Within r2SCAN, LaCoAl4 [Pmma] is found to have a mean linear thermal expansion (100 K) of 5.9 ppm/K, a mean linear thermal expansion (200 K) of 9.5 ppm/K, a mean linear thermal expansion (300 K) of 10.6 ppm/K, a mean linear thermal expansion (400 K) of 11.1 ppm/K, a mean linear thermal expansion (500 K) of 11.3 ppm/K and a mean linear thermal expansion (700 K) of 11.6 ppm/K.

Within r2SCAN, the cesium rubidium fluoride Cs4RbF6 [#167] is found to have a magnetic moment of 0.09 μB per atom.

Bi2Si2O7 [#12] was studied in B3PW91, where its calculated smallest direct gap equals 3.940 eV.

the platinum zinc arsenide Pt5ZnAs [#123] was studied in r2SCAN, where its states at the Fermi level per eV per atom of its element (Pt 5d) equals 0.50, its states at the Fermi level per eV per atom of its element (Zn 3d) equals 0.009, its states at the Fermi level per eV per atom of its element (As 4s) equals 0.018 and its states at the Fermi level per eV per atom of its element (As 4p) equals 0.22.

the lanthanum yttrium silicide La2YSi2 [#127] was studied in r2SCAN, where its states at the Fermi level per eV per atom of its element (La 5d) equals 0.19, its states at the Fermi level per eV per atom of its element (La 4f) equals 0.051, its states at the Fermi level per eV per atom of its element (Y 4d) equals 0.38 and its states at the Fermi level per eV per atom of its element (Si 3p) equals 0.21.

Al3Ti8O16 [P-4m2] (wavelength: 633, thickness: 10) was studied in r2SCAN (remark: only rough, in a semimetal), where its ratio of the second-greatest to the greatest of the three principal plasma energies equals 0.61.

Within r2SCAN, CoAu3Sn6 intermetallic [#14] is found to have a sizes of spin moments (with spin-orbit coupling, Co) of 0.81 μB.

the magnesium zinc sulfide MgZn2S3 [#36] (bands: hse06, direction: fastest, kelvin: 300, field: 100, length: 50, mass: 0.22, screening: 0.09) was studied in ensemble Monte Carlo (on r²SCAN's valleys corrected by HSE06, with an input set by hand) (remark: with an input chosen by hand), where its mean velocity of electrons over their first 50 nm at 100 kV/cm equals 1.497 10⁷ cm/s and its electron mobility along the field by Monte Carlo equals 310 cm²/(V s).

Within r²SCAN + spin-orbit coupling, CsSbBrF3 [#2] is found to have a valence spin splitting of 0.00 meV, a valence spin splitting coefficient α of 0.00 eV Å, a conduction spin splitting of 0.00 meV and a conduction spin splitting coefficient α of 0.00 eV Å.

Within r²SCAN+U+rVV10, the ruthenium vanadium oxide RuV2O6 [#14] is found to have a volume of 10.1 Å³ per atom.

Within r²SCAN shifted to the HSE06 gap, Bi2(SO4)3 [#167] is found to have a refractive index at long wavelengths of 1.68, an electronic permittivity of 2.81, a refractive index at 589 nm of 1.70, a birefringence at long wavelengths of 0.002, a birefringence at 589 nm of 0.002 and a Abbe number of 37.

FeS2O6 [#2] was studied in r²SCAN+U, where its magnetic moment equals 0.00 μB per atom.

Na6Ca3U2O12 [C2] was studied in r2SCAN, where its formation energy equals -2.78 eV per atom.

Ge on Si's site next to interstitial C in 4H-SiC [P63mc] was studied in HSE06, where its binding energy (positive if they attract) (Fermi level at the valence band's top) equals -0.10 eV, its binding energy (positive if they attract) (Fermi level at mid-gap) equals -0.18 eV, its binding energy (positive if they attract) (Fermi level at the conduction band's bottom) equals -0.20 eV and its binding energy (positive if they attract) (between neutral defects) equals -0.28 eV.

the cerium cadmium bromide CeCdBr6 [#12] was studied in r²SCAN+rVV10, where its volume equals 32.3 Å³ per atom.

Ti6Co5Cu intermetallic [#71] was studied in r2SCAN, where its bulk modulus equals 153 GPa.

La3PdAg intermetallic [#12] was studied in r2SCAN, where its magnetic moment equals 0.00 μB per atom.

RbCdScS3 [P21/m] was studied in r²SCAN+rVV10, where its hole mass (at 10° from [101]) equals 0.93 m_e, its hole mass (along b) equals 1.1 m_e and its hole mass (at 2° from [10−1]) equals 4.0 m_e.

Hf2ZrAl2 intermetallic [#127] was studied in r2SCAN, where its interband ε2 (0.5 eV) equals 59, its interband ε2 (0.75 eV) equals 31, its interband ε2 (1 eV) equals 21, its interband ε2 (1.25 eV) equals 16, its interband ε2 (1.5 eV) equals 13 and its interband ε2 (2 eV) equals 12.

CB electrons in double perovskite LiLa2SbO6 was studied in r²SCAN + spin-orbit coupling, where its Seebeck coefficient at 900 K (doping 1e+18 per cm³) equals -672 μV/K, its Seebeck coefficient at 900 K (doping 1e+19 per cm³) equals -474 μV/K, its Seebeck coefficient at 900 K (doping 1e+20 per cm³) equals -280 μV/K and its Seebeck coefficient at 900 K (doping 1e+21 per cm³) equals -109 μV/K.

Within r2SCAN, Mg5PdAu4 [P4/mmm] is found to have a bulk modulus of 95 GPa.

Within r2SCAN, Y3RhIr2Sn3 [P-62m] is found to have an electrons per atom (filled shells, Y 4d) of 2.1, a band centre from the Fermi level (filled shells, Y 4d) of -2.52 eV, an electrons per atom (filled shells, Rh 4d) of 8.5, a band centre from the Fermi level (filled shells, Rh 4d) of -2.50 eV, an electrons per atom (filled shells, Ir 5d) of 8.2 and a band centre from the Fermi level (filled shells, Ir 5d) of -2.32 eV.

LiNp2I8 [P-1] was studied in r²SCAN+rVV10, where its site moments (Np) equals 3.48 μB.

Within r²SCAN with HSE06 band edges, crystalline Ni3Pt on amorphous ZrO2 with 7 O/nm² between them (remark: a learned potential made the glass; doubtful) is found to have a hole barrier of 2.11 eV.

Within r2SCAN, Sc2ZrIr3 intermetallic [#123] is found to have a calculated band gap of 0.00 eV.

Ba2Ag2NpS5 [C2/m] (at 300 K) was studied in r²SCAN+rVV10, where its cubic forces at classical thermal displacements percent of harmonic equals 21, its four phonon percent of heat carrying phonons scattering equals 12 and its tunnelling percent of conductivity equals 8.

the potassium neodymium tungsten oxide KNdW2O8 [#12] was studied in r2SCAN, where its isochoric specific heat at 298 K equals 0.334 J/(g K).

Within r2SCAN, La5Pd5Au2 [C2/m] is found to have a width of hyperbolic range of 0.00 eV and a mean interband ε2 from 800 to 2500 nm of 33.

A substitutional vanadium impurity at the Ag site in rubidium silver sulfide RbAg3S2 [#12] (site 4i at 0.4 0 0.35, in the growth that favours it most) was studied in r²SCAN with HSE06 band edges (remark: further charges may be stable), where its formation energy with Fermi level at valence band top (charge +4) equals 0.86 eV, its formation energy with Fermi level at valence band top (charge +3) equals 0.50 eV and its formation energy with Fermi level at valence band top (charge +2) equals 0.53 eV.

the yttrium chromium oxide Y2Cr3O12 [#70] was studied in HSE06, where its calculated band gap equals 3.35 eV.

Within r²SCAN+U shifted to the HSE06 gap, Na2LiMn(CO3)(PO4) [#11] is found to have a refractive index at long wavelengths of 1.57, an electronic permittivity of 2.47, a refractive index at 589 nm of 1.59, a birefringence at long wavelengths of 0.077, a birefringence at 589 nm of 0.080 and a Abbe number of 64.

Within r2SCAN, NbCr2P [Cmcm] is found to have an electrons per atom (filled shells, Nb 4d) of 4.4, a band centre from the Fermi level (filled shells, Nb 4d) of -2.44 eV, an electrons per atom (filled shells, Cr 3d) of 5.1, a band centre from the Fermi level (filled shells, Cr 3d) of -2.18 eV, an electrons per atom (filled shells, P 3p) of 3.7 and a band centre from the Fermi level (filled shells, P 3p) of -5.18 eV.